| formula | symmetry | method | remark | result |
|---|---|---|---|---|
| Hg4SSe2Te | I-42m | Stillinger-Weber (force field) | - | volume of the conventional unit cell 457.9 Å³; number of formula units Z 2 |
| Li2Si13C13 | P3m1 | PBEsol | - | conventional cell volume (28 atoms) 296.5 Å³ |
| Fe3Ga2Ge4 | Cmcm | SevenNet-0 (machine-learned potential) | doubtful: it relaxed to a cell whose proportions differ from the given one's by over 8% | unit-cell volume 507.5 Å³; number of atoms in the cell 36; volume per atom 14.10 Å³ |
| CoPt2Pd | P4/mmm | r²SCAN+rVV10 | - | volume of the conventional unit cell (Z = 1) 56.15 Å³ |
| Ga2TiO4Se | Pbcm | r²SCAN+U+rVV10 | - | cell volume (32 atoms) 428.5 Å³ |
| WNb6 | C2/m | r2SCAN | - | unit-cell volume 246.7 Å³; number of atoms in the cell 14 |
| D0a Cu3Al | - | PBEsol | - | cell volume 96.57 Å³; number of atoms in the cell 8; volume per atom 12.07 Å³ |
| Sn3SiO8 | P2/m | PET-OMat-S (machine-learned potential) | - | unit cell volume 137.0 Å³; number of formula units Z 1 |
| Hf3C2N | I4/mmm | optB88-vdW | - | volume of the conventional unit cell 148.0 Å³; number of formula units Z 2 |
| LiTiSi2O6 | C2/c | r²SCAN+D3(BJ) | - | unit-cell volume 415.2 Å³; number of formula units Z 4; volume per atom 10.38 Å³ |
| LiIn2GaI4 | P2/m | r2SCAN | - | volume of the conventional unit cell 294.0 Å³; number of atoms in the cell 8 |
| WMo2O7 | P21 | r²SCAN+rVV10 | - | volume of the conventional unit cell 454.4 Å³; number of atoms in the cell 40 |
| Hf2CuGa2 | P4/mbm | PET-OMAD-S (machine-learned potential) | - | unit cell volume (10 atoms) 167.7 Å³ |
| Ba2NiCuAs2 | P-6m2 | r2SCAN | - | unit cell volume 147.1 Å³; number of atoms in the cell 6; volume per atom 24.52 Å³ |
| SrMgSbF | P4/nmm | r2SCAN | - | cell volume (8 atoms) 188.4 Å³; volume per atom 23.55 Å³ |
| Rh2PtNiAl4 | R-3m | BEEF-vdW | - | volume of the conventional unit cell (hexagonal axes, Z = 3) 327.1 Å³ |
| B2 MgAg | Pm-3m | BLYP | - | unit-cell volume 37.98 Å³; number of formula units Z 1 |
| Rh5Pd | Cmmm | r2SCAN | - | cell volume (Z = 2) 166.9 Å³ |
| BaPd2Si2 | I4/mmm | r2SCAN | - | cell volume 216.8 Å³; number of atoms in the cell 10 |
| KSePS | Cc | AM05 | - | cell volume V (Z = 4) 488.2 Å³ |
| rhombohedral perovskite LaGaO3 | - | SevenNet-l3i5 (machine-learned potential) | - | cell volume (hexagonal axes, 30 atoms) 364.9 Å³; volume per atom 12.16 Å³ |
| La2CuSiI | P63/mmc | r2SCAN | - | cell volume V (Z = 2) 269.1 Å³; volume per atom 26.91 Å³ |
| Ag2TaNbO6 | R3 | PBEsol | - | cell volume (hexagonal axes) 359.4 Å³; number of formula units Z 3; volume per atom 11.98 Å³ |
| WC-type TaC | - | PET-OMAD-S (machine-learned potential) | - | unit-cell volume (Z = 1) 22.63 Å³ |